Zn2Sb2O7 [#227] by G₀W₀@r2SCAN -> least direct gap by G0W0 from r2SCAN 3.84 eV, excess of the least direct gap over the band gap by G0W0 from r2SCAN 0.25 eV
BaZnAsF [P4/nmm], start: r²SCAN by G₀W₀@r2SCAN -> least direct gap by G0W0 from r2SCAN 1.31 eV, excess of the least direct gap over the band gap by G0W0 from r2SCAN 0.00 eV